DFT (r2SCAN) predicts that HfWO5 (Pm, No. 6) has a unit-cell volume (14 atoms) of 180.7 Å³.
PET-OMat-S (machine-learned potential) gives AgCu6In (P-6m2, No. 187) a unit-cell volume (Z = 1) of 110.4 Å³.
EAM (force field) gives TiMoCo2Al4 (Pmm2, No. 25) a unit-cell volume (Z = 1) of 122.3 Å³.
PET-OMat-S (machine-learned potential) gives KCoSe2 (R3m, No. 160) a unit-cell volume (hexagonal axes) of 261.7 Å³ and a number of atoms in the cell of 12.
rev-vdW-DF2 predicts that In (Im-3m) has a unit-cell volume (2 atoms) of 55.14 Å³.
MACE-MPA-0 (machine-learned potential) predicts that CdZnTe2 (I-42d, No. 122) has a unit-cell volume of 529.3 Å³ and a number of formula units Z of 4.
DFT-PBEsol predicts that IrCoSi2 (Pmn2_1, No. 31) has a unit-cell volume (Z = 2) of 101.5 Å³.
vdW-DF2 predicts that Sr2CoIrIn4 (Amm2, No. 38) (remark: doubtful: it relaxed to a cell whose proportions differ from the given one's by over 8%) has a unit-cell volume of 422.2 Å³ and a number of atoms in the cell of 16.
hybrid DFT (HSE06) gives Cu3Ga3Si5P8S4 (C2, No. 5) a unit-cell volume (Z = 2) of 869.9 Å³ and a volume per atom of 18.91 Å³.
hybrid DFT (HSE06) predicts that Na2AcYS4 (P2/m) has a unit-cell volume (8 atoms) of 200.9 Å³.
vdW-DF-cx predicts that ZnS (R3m) has a unit-cell volume (hexagonal axes, 24 atoms) of 466.3 Å³ and a volume per atom of 19.43 Å³.
DFT (r2SCAN) predicts that CuAu-type copper indium telluride has a unit-cell volume of 121.4 Å³ and a number of atoms in the cell of 4.